DFT results

When ScTiSnN [P63mc] is calculated with DFT-PBEsol, the D(E) averaged from about 0.2 eV below to about 0.2 eV above E$_F$ is 0.482 states/eV per atom, the G$_{VRH}$ is 90.12 GPa, the isotropic Young's modulus in the Voigt–Reuss–Hill (VRH) scheme is 221.6 GPa, the elastic modulus C$_{11}$ is 252.3 GPa, the elastic modulus C$_{12}$ is 81.86 GPa and the elastic modulus C$_{13}$ is 73.32 GPa. When a Si$_\text{Se}$ center in silicon diselenide [I$\bar{4}$2d] (in the growth that favours it most) is calculated with r2SCAN+rVV10 with HSE06 band edges, the formation energy at the VBM for charge state +2 is 1.11 eV, the formation energy at the VBM for charge state +1 is 1.53 eV, the formation energy at the VBM for charge state 0 is 2.38 eV, the formation energy at the VBM for charge state -1 is 4.15 eV and the formation energy at the VBM for charge state -2 is 7.10 eV. We ran r2SCAN+rVV10 on WMoTeSe$_2$S [P3m1] and found that its lightness (L*) is 71, its a* value is -1, its color parameter b* is -2 and its chroma C* is 2. When Ba3BiN [Pm-3m] is calculated with r2SCAN+rVV10, the Pugh ratio (K/G) is 1.38, the longitudinal wave speed c$_L$ is 3.59 km/s, the transverse sound velocity is 2.17 km/s, the mean sound speed is 2.40 km/s, the Debye temperature is 222 K and the theoretical minimum κ$_L$ is 0.43 W/mK. When Mn3FeNi12 [P4/mmm] is calculated with DFT-r2SCAN, the avg. Bader charge (Mn) is 0.68 e, the avg. Bader charge (Fe) is 0.52 e and the avg. Bader charge (Ni) is -0.21 e. We ran r2SCAN+rVV10 on Rb$_3$KNa$_2$Bi$_2$ [P3m1] and found that its energy separation between the two highest valence bands is 0.00 eV. When Pm-3m ScPt(110) on Fddd InOF(011) is calculated with r2SCAN+rVV10 (remark: this method failed a lab check: work of separation), the interfacial work of separation is 2.33 J/m2. When Sc$_3$Pd$_3$Zn$_2$ [P6$_3$/mcm] is calculated with DFT-r2SCAN, the electric field gradient V$_{zz}$ at Sc is 1.53 ×10²¹ V/m², the asymmetry parameter of the electric field gradient at Sc is 0.48, the magnitude of the Sc quadrupole coupling constant is 8.13 MHz, the position of the highest-frequency peak in the scandium NQR spectrum is 1.70 MHz, the electric field gradient V$_{zz}$ at Pd is 6.93 ×10²¹ V/m² and the asymmetry parameter of the electric field gradient at Pd is 0.03.